DFT results

We ran r2SCAN meta-GGA on cubic MgSm₂Se₄ (space group #227) and found that its shear modulus G is 20 GPa and its E-modulus is 54 GPa.
When K2Fe2O(BO3)2 (space group P321) is calculated with r²SCAN+U, the shear modulus G is 18.3 GPa, the E-modulus is 48.6 GPa, the Poisson ratio (ν) is 0.33, the calculated density is 2.82 g/cm3, the bulk modulus (K) is 45.3 GPa and the A_U is 1.2.
We ran r2SCAN meta-GGA on cubic CoSeS (space group #198) and found that its shear modulus G is 60 GPa and its E-modulus is 152 GPa.
We ran r2SCAN meta-GGA on tetragonal MoTa₄C₄ (space group #87) and found that its shear modulus G is 196 GPa and its E-modulus is 480 GPa.
We ran r2SCAN meta-GGA on cubic PdNi₄Ta (space group #216) and found that its shear modulus G is 118 GPa, its E-modulus is 305 GPa, its Poisson ratio (ν) is 0.29, its calculated density is 12 g/cm3, its bulk modulus (K) is 243 GPa and its A_U is 0.03.
We ran r2SCAN meta-GGA on cubic HfCaF₆ and found that its shear modulus G is 24.7 GPa, its E-modulus is 65.5 GPa, its Poisson ratio (ν) is 0.32, its calculated density is 3.59 g/cm3, its bulk modulus (K) is 62.1 GPa and its A_U is 8.2.
We ran r2SCAN meta-GGA on Zr3NiIr2Ga3 (space group P-62m) and found that its shear modulus G is 69.0 GPa, its E-modulus is 182 GPa, its Poisson ratio (ν) is 0.32, its calculated density is 10.3 g/cm3, its bulk modulus (K) is 167 GPa and its A_U is 1.8.
We ran r2SCAN meta-GGA on tetragonal Al₃Hf₂Ge₃ (space group #115) and found that its shear modulus G is 38.3 GPa, its E-modulus is 103 GPa, its Poisson ratio (ν) is 0.35, its calculated density is 8.00 g/cm3, its bulk modulus (K) is 111 GPa and its A_U is 4.3.
When tetragonal Zn₉AgCo₂ (space group #123) is calculated with r2SCAN meta-GGA, the shear modulus G is 47.1 GPa, the E-modulus is 124 GPa, the Poisson ratio (ν) is 0.32, the calculated density is 8.43 g/cm3, the bulk modulus (K) is 113 GPa and the A_U is 1.4.
We ran r²SCAN+U on triclinic MoCaO₃ (space group #2) and found that its shear modulus G is 83.0 GPa, its E-modulus is 215 GPa, its Poisson ratio (ν) is 0.30, its calculated density is 5.08 g/cm3, its bulk modulus (K) is 176 GPa and its A_U is 0.41. Experiment gives MoCaO3 (perovskite type, Pnma) a density of 5.171 g/cm³ (X-ray cell volume).
When monoclinic Sc₂Se₃O₁₂ (space group #14) is calculated with r2SCAN meta-GGA, the shear modulus G is 28.1 GPa, the E-modulus is 66.3 GPa, the Poisson ratio (ν) is 0.18, the calculated density is 3.36 g/cm3, the bulk modulus (K) is 32.1 GPa and the A_U is 0.62. Experimentally, it has a density of 3.37 g/cm³ (monoclinic, X-ray density).
We ran r2SCAN meta-GGA on orthorhombic TaScO₄ (space group #65) and found that its shear modulus G is 102 GPa and its E-modulus is 263 GPa.